Simulation summary

[r2SCAN+rVV10] Pnma YAlO3(100) on R-3 MgTiO3(10-14): work of separation = 2.17 J/m², shortest distance across = 1.95 Å, interface dipole = 0.00170 eV
[r2SCAN+rVV10] tetragonal TiAl3 (112) covered by delafossite PtCoO2 (0001): work of separation = 6.82 J/m², shortest distance across = 2.52 Å, contact potential = 1.02 eV
[r2SCAN+rVV10] monoclinic MoO2 (10-1) covered by cubic CoSi2 (111): work of separation = 1.81 J/m², shortest distance across = 1.66 Å, contact potential = 0.42 eV
[r2SCAN+rVV10] orthorhombic BaMgF4 (010) covered by face-centered cubic Au (110) (remark: this method failed a lab check: work of separation): work of separation = 0.47 J/m²
[r2SCAN+rVV10] cubic La2Hf2O7 (110) covered by cubic SrTiO3 (110): work of separation = 1.03 J/m², shortest distance across = 2.01 Å, interface dipole = 0.751 eV
[r2SCAN+rVV10] P-3m1 HfS2(0001) on P21/m HfSe3(001): work of separation = 0.263 J/m², shortest distance across = 3.50 Å, interface dipole = 0.101 eV
[r2SCAN+rVV10] rhombohedral Al2O3 (11-23) covered by orthorhombic Ca2Sn (001), fit 2: work of separation = 1.73 J/m², shortest distance across = 2.33 Å, interface dipole = 0.527 eV
[r2SCAN+rVV10] Imm2 Cu2SnTe3(010) on Pnma Ru2Si(010): work of separation = 1.86 J/m², shortest distance across = 2.42 Å, contact potential = -0.414 eV
[r2SCAN+rVV10] half-Heusler YNiSb (110) covered by tetragonal SnO2 (110): work of separation = 1.78 J/m², shortest distance across = 2.15 Å, interface dipole = 2.12 eV
[r2SCAN+rVV10] β-Ta2N (10-10) covered by cubic ThN (100): work of separation = 4.60 J/m², shortest distance across = 2.16 Å, contact potential = -1.78 eV
[r2SCAN+rVV10] C2/c Nb2O5(100) on F-43m BAs(110): work of separation = 1.45 J/m², shortest distance across = 1.43 Å, interface dipole = -0.26 eV
[r2SCAN+rVV10] rhombohedral ScCl3 (0001) covered by cubic GaN (111)A: work of separation = 1.27 J/m², shortest distance across = 2.03 Å, interface dipole = -1.23 eV
[r2SCAN+rVV10] hexagonal MoTe2 (0001) covered by trigonal La2O2S (0001): work of separation = 0.363 J/m², shortest distance across = 3.19 Å, interface dipole = -0.140 eV
[r2SCAN+rVV10] rhombohedral LaSb5O12 (10-14) covered by orthorhombic ThS2 (011): work of separation = 1.52 J/m², shortest distance across = 2.15 Å, interface dipole = 0.963 eV
[r2SCAN+rVV10] Pd (111) coating on YPO4 (100) (remark: this method failed a lab check: a work of adhesion's change between two substrates): work of separation = 0.84 J/m², work of adhesion (at most twice the metal's surface energy) = 0.84 J/m², contact angle = 124 degrees
[r2SCAN+rVV10] P21/c XeF3(10-1) on R3m Sb2TeSe2(0001): work of separation = 0.19 J/m², shortest distance across = 3.04 Å